{"formula": "BiNbO4", "sg": "P-1", "case": "self-trapped electron", "xc": "r2SCAN", "polaron self-trapping energy [eV]": 0.24, "trap level below the conduction band edge [eV]": 0.79, "energy cost of the lattice distortion [eV]": 0.55}
{"formula": "Na3Cd2Cl7", "sg": "I4/mmm, no. 139", "xc": "r2SCAN+D3(BJ)", "me* [m0]": 0.48}